[r2SCAN+rVV10] glassy GeSbTeSe (atomic ratio Ge:Sb:Te:Se = 35:14:22:29) (remark: a learned potential made the glass; this method failed its lab check; its conductivities tend to be low): diffuson thermal conductivity (Allen-Feldman) at 300 K = 0.174 W/(m·K), heat diffusivity at 300 K = 0.128 mm²/s
[r2SCAN+rVV10] aluminum yttrium strontium oxynitride glass (Al₀.₅₄Y₀.₃₂Sr₀.₁₄O₁.₁₈₇N₀.₁₆₂) (remark: a learned potential made the glass; this method failed its lab check; its conductivities tend to be low): diffuson thermal conductivity (Allen-Feldman) at 300 K = 0.867 W/(m·K), heat diffusivity at 300 K = 0.388 mm²/s